Computed values

| Formula | Symmetry | Functional | Hole polaron coupling constant α | Fröhlich coupling constant α_e |
|---|---|---|---|---|
| Ag1 Cd1 Ga1 Te3 | Cm | DFT (r2SCAN) | 0.33 | 0.15 |
| Ca1 O3 Sr2 | P-3m1 | DFT (r2SCAN) | 4.2 | 2.5 |
| Al1 Ga1 Mg1 Se1 Te3 | P1 | DFT (r2SCAN) | 0.85 | 0.54 |